PET-OMat-S (machine-learned potential) run on tetragonal Ga2AuSc3 [P4/mmm, #123] finished: min. optical phonon freq. at Γ (imag. as negative) = 67.87 cm-1
r2SCAN+rVV10 run on Zr2AsTe2 [R-3m] finished: D_calc = 6.48 g/cm^3, decomposition energy (negative if stable) = -17 meV per atom, cohesive energy E_c = 5.18 eV per atom, total density of states (TDOS) at E_F = 0.34 per eV per atom
r²SCAN run on rhombohedral Ni6Ca3SiB2 [R-3m, #166] finished: average Ca Bader charge = 1.29 e, average Ni Bader charge = -0.41 e, average Si Bader charge = -0.77 e, average B Bader charge = -0.33 e
r2SCAN+rVV10 run on amorphous Ge0.39S0.38Sb0.23 (remark: a learned potential made the glass) finished: constant-volume specific heat (harmonic approximation, 100 K) = 0.226 J/g·K, constant-volume specific heat (harmonic approximation, 150 K) = 0.281 J/g·K, constant-volume specific heat (harmonic approximation, 200 K) = 0.311 J/g·K, constant-volume specific heat (harmonic approximation, 250 K) = 0.327 J/g·K, constant-volume specific heat (harmonic approximation, 300 K) = 0.338 J/g·K, constant-volume specific heat (harmonic approximation, 400 K) = 0.349 J/g·K